Q: What does r²SCAN+rVV10 give for the CuZn (110)/LaScO₃ (100) (orthorhombic perovskite type) interface (remark: this method failed a lab check: a work of adhesion's change between two substrates)?
A: The interfacial cleavage energy is 1.11 J/m², the work of adhesion (lesser of the work of separation and twice the metal surface energy) is 1.11 J/m² and the contact angle (CA) is 108 °.

Task: estimate the DFT (r2SCAN) result for BaCuO2Cl (Cmcm).
Answer: electron mass parallel to the c-axis 0.91 m0 and electron effective mass along a 2.2 m0

Q: What does DFT (r2SCAN) give for Ta₆CrRu (I4/mmm)?
A: The reflectance at 450 nm is 55 %, the reflectance at 550 nm is 55 %, the reflectance at 633 nm is 57 % and the reflectance at 650 nm is 58 %.

Task: estimate the DFT (r2SCAN) result for LaNiSn₂ (Cmcm).
Answer: La a-axis RMS displacement at 298 K 0.087 Å, r.m.s. amplitude of vibration of lanthanum parallel to the b axis at 298 K 0.093 Å, u_rms of La along c at 298 K 0.089 Å, Ni a-axis RMS displacement at 298 K 0.097 Å, r.m.s. amplitude of vibration of nickel parallel to the b axis at 298 K 0.088 Å and u_rms of Ni along c at 298 K 0.096 Å

Task: estimate the r²SCAN+rVV10 result for Ag₂CdGeTe₂Se₂ (C2).
Answer: volume per atom 28.5 Å³/atom

Task: estimate the r²SCAN-L result for SnSi₃C (Imm2) (remark: doubtful: it includes the strain energy of another functional's geometry).
Answer: formation enthalpy 0.36 eV per atom

Task: estimate the hybrid DFT (HSE06) result for Mn₂PdO₆ (C2/m).
Answer: calculated E_g (monolayer) 3.63 eV

Q: What does TASK give for InGaAl₂Sb₄ (P4̄m2)?
A: The hole conductivity effective mass (directional harmonic mean) is 0.166 m0.

Task: estimate the DFT (r2SCAN) result for YGa₂Ge (P4/mmm).
Answer: imaginary dielectric function ε_2 (interband only) at 0.5 eV 81, imaginary dielectric function ε_2 (interband only) at 0.75 eV 76, imaginary dielectric function ε_2 (interband only) at 1 eV 42, imaginary dielectric function ε_2 (interband only) at 1.25 eV 29, imaginary dielectric function ε_2 (interband only) at 1.5 eV 25 and imaginary dielectric function ε_2 (interband only) at 2 eV 24

Q: What does DFT (r2SCAN) give for CeMgGa (P6̄2m)?
A: The maximum spin moment within an atomic sphere is 1.04 μB.

Q: What does DFT (r2SCAN) give for Ca₂NiIr₄P₃ (P4̄m2)?
A: The ħω_p is 2.16 eV, the v_F,rms is 2.33 ×10⁵ m/s, the bulk resistivity × electron mean free path is 27.6 ×10⁻¹⁶ Ω m², the minimum plasma energy ħω_p is 1.31 eV, the highest plasma frequency ω_p in any direction is 2.47 eV and the ρλ along the most favorable axis is 21.1 ×10⁻¹⁶ Ω m².

Task: estimate the DFT (r2SCAN) result for NH₄CsF₂ (Pnma).
Answer: fluorine 2p occupation number per atom 5.8 and centre of gravity of the occupied F 2p states with respect to the top of the valence band -0.45 eV